Formula & Space group & Method & Average Bader charge of Li [e] & Average Bader charge of Co [e] & Average Bader charge of Ir [e] & Average Bader charge of O [e] \\
\hline
Li₄CoIrO₆ & C2 & r2SCAN+U & 0.90 & 1.49 & 1.99 & -1.18 \\